DFT results

Ti2RhB2 (Cmmm) was studied in anisotropic Eliashberg theory in PBEsol, where its superconducting transition temperature from anisotropic Eliashberg theory equals 1.0 K. tetragonal LaThBe4C4 (P4/mmm) was studied in anisotropic Eliashberg theory in PBEsol, where its superconducting transition temperature from anisotropic Eliashberg theory equals 4.3 K.